Calculations on AgRhF5 (C2/c) with r2SCAN yield a second-order elastic constant C11 of 70.9 GPa, a second-order elastic constant C12 of 4.7 GPa, a second-order elastic constant C13 of 48.5 GPa, a second-order elastic constant C22 of 63.2 GPa, a second-order elastic constant C23 of -7.9 GPa and a second-order elastic constant C33 of 104 GPa. Calculations on SnMoF6 (C2/m) with r2SCAN+U yield an E_hull of 144 meV per atom, a mass per unit volume of 3.65 g/cc and a DFT+SOC formation energy of -2.558 eV atom⁻¹. With r2SCAN, we obtain for Ir2VIn (P4/mmm) an atomic volume of 15.3 Å^3/atom. Calculations on Ni4IrPd3 (I4/mmm) with r2SCAN yield an intensity reflection coefficient at 450 nm of 65 %, an intensity reflection coefficient at 550 nm of 70 %, an intensity reflection coefficient at 633 nm of 73 % and an intensity reflection coefficient at 650 nm of 73 %.